First-principles data

* NiRh2S4 [Fd-3m]: r²SCAN D(E_F) 0.50 per eV per atom
* Ti₂VCo intermetallic [No. 225]: r²SCAN D(E_F) 0.79 per eV per atom
* Ca4Ni3C5 [C2/m]: r²SCAN D(E_F) 0.20 per eV per atom
* scandium nickel germanide (Sc₃Ni₈Ge) [No. 160]: r²SCAN D(E_F) 0.75 per eV per atom
* Y₄GeSe₃ [No. 139]: r²SCAN D(E_F) 0.33 per eV per atom
* magnesium titanium carbide (Mg₂Ti₅C₃) [No. 166]: r²SCAN D(E_F) 0.48 per eV per atom
* strontium platinum gold phosphide (Sr₂PtAuP₂) [No. 187]: r²SCAN D(E_F) 0.19 per eV per atom
* cerium iridium palladium germanide (Ce₂IrPdGe₄) [No. 38]: r²SCAN D(E_F) 0.62 per eV per atom
* zirconium ruthenium antimonide (Zr₆RuSb₂) [No. 189]: r²SCAN D(E_F) 0.96 per eV per atom
* AuSb₂O₆ [No. 14]: r²SCAN D(E_F) 0.099 per eV per atom
* LaBe3As3 [Pnma]: r²SCAN D(E_F) 0.017 per eV per atom
* francium zinc americium selenide (FrZnAmSe₃) [No. 63]: r2SCAN+rVV10 D(E_F) 0.38 per eV per atom
* inverse perovskite Yb₃SnO: r²SCAN D(E_F) 0.39 per eV per atom
* Zr₆Co₂Al intermetallic [No. 71]: r²SCAN D(E_F) 0.87 per eV per atom
* strontium copper ruthenium oxide (Sr₂CuRuO₆) [No. 87]: r2SCAN+U D(E_F) 0.47 per eV per atom
* SrLa₂Rh intermetallic [No. 194]: r²SCAN D(E_F) 0.76 per eV per atom
* La₂ZnGa₁₀ intermetallic [No. 139]: r²SCAN D(E_F) 0.26 per eV per atom
* La6Ge3N2 [I4/mmm]: r²SCAN D(E_F) 0.20 per eV per atom
* CsCl-type NdMg: r²SCAN D(E_F) 1.08 per eV per atom
* titanium molybdenum silicide (Ti₂MoSi₆) [No. 21]: r²SCAN D(E_F) 0.26 per eV per atom
* Sr₃Ag₃Al intermetallic [No. 12]: r²SCAN D(E_F) 0.63 per eV per atom
* Eu₃Au intermetallic [No. 62]: r²SCAN D(E_F) 1.05 per eV per atom
* barium copper gold germanide (BaCuAuGe₂) [No. 119]: r²SCAN D(E_F) 0.35 per eV per atom
* calcium zinc germanide (Ca₂Zn₂Ge) [No. 12]: r²SCAN D(E_F) 0.38 per eV per atom